Simulation summary

Within r2SCAN+rVV10, RbAgB$_2$Cl$_8$ (R$\bar{3}$, rhombohedral) is found to have a nearest neighbours (B–Cl) of 1.85 Å, a nearest neighbours (Ag–Cl) of 2.76 Å and a nearest neighbours (Rb–Cl) of 3.44 Å.
Within r2SCAN+rVV10, MoS$_2$ (P6$_3$/mmc, hexagonal) is found to have a nearest neighbours (Mo–S) of 2.40 Å.
Within r2SCAN, Sc$_4$Ni$_2$InGe$_4$ (C2/m, monoclinic) is found to have a nearest neighbours (Ni–Ge) of 2.36 Å, a nearest neighbours (Sc–Ge) of 2.76 Å and a nearest neighbours (In–Ge) of 2.80 Å.
PrK2Cl5 (Pnma, #62) was studied in r2SCAN+rVV10, where its nearest neighbours (Pr–Cl) equals 2.78 Å and its nearest neighbours (K–Cl) equals 3.13 Å.